DFT results

TiCs4SiAs4 in I222 (temperature: 300) was studied in Boltzmann equation in PET-OMat, on a structure that the potential relaxed and DFT didn't, where its average κL at 300 K (MLIP, BTE) equals 0.64 W m⁻¹ K⁻¹, its lattice thermal conductivity along the most conductive direction at 300 K from the Boltzmann transport equation with a machine-learned potential equals 1.33 W m⁻¹ K⁻¹, its Boltzmann-transport lattice thermal conductivity κl along the poorest-conducting direction at 300 K from a machine-learned force field equals 0.25 W m⁻¹ K⁻¹, its κL anisotropy (max/min) at 300 K from the phonon BTE with an ML potential equals 5.28, its average isotopically pure lattice thermal conductivity at 300 K (BTE, machine-learning potential) equals 0.64 W m⁻¹ K⁻¹ and its MLIP-BTE average phonon linewidth normalized by frequency at 300 K equals 3.87 %.
Within DD-RSH-CAM with r2SCAN's spin-orbit coupling, GeSiAs2 in Cm is found to have a calculated band-gap energy of 1.95 eV.
PbFr2S2 in P21/c was studied in r2SCAN+rVV10, where its mean Bader atomic volume of francium equals 44.4 Å^3, its mean Bader atomic volume of lead equals 31.8 Å^3 and its mean Bader atomic volume of sulfur equals 37.8 Å^3.
Within r2SCAN, La2SrTeO7 in P21/c is found to have a cell volume per atom of 14.4 Å³ per atom.